First-principles data

With r2SCAN, we obtain for Ga₂ZnAuRh₄ (space group P4/mmm, No. 123) a rhodium 4d density of states at the Fermi energy per eV per rhodium atom of 1.27, a gold 5d density of states at the Fermi energy per eV per gold atom of 0.61, a zinc 3d density of states at the Fermi energy per eV per zinc atom of 0.015, a gallium 4s density of states at the Fermi energy per eV per gallium atom of 0.033 and a gallium 4p density of states at the Fermi energy per eV per gallium atom of 0.14.
Calculations on InPt₂Ca₂ (space group Immm, No. 71) with r2SCAN yield a calcium 3d density of states at the Fermi energy per eV per calcium atom of 0.24, a platinum 5d density of states at the Fermi energy per eV per platinum atom of 0.20, an indium 5s density of states at the Fermi energy per eV per indium atom of 0.054 and an indium 5p density of states at the Fermi energy per eV per indium atom of 0.77.
Calculations on Y3MgAg4 (space group P4/mmm) with r2SCAN yield an yttrium 4d density of states at the Fermi energy per eV per yttrium atom of 1.08 and a silver 4d density of states at the Fermi energy per eV per silver atom of 0.059.
With r2SCAN+rVV10, we obtain for PtCo₃Te₈ (space group C2/m, No. 12) a cobalt 3d density of states at the Fermi energy per eV per cobalt atom of 0.37, a platinum 5d density of states at the Fermi energy per eV per platinum atom of 0.099, a tellurium 5s density of states at the Fermi energy per eV per tellurium atom of 0.009 and a tellurium 5p density of states at the Fermi energy per eV per tellurium atom of 0.41.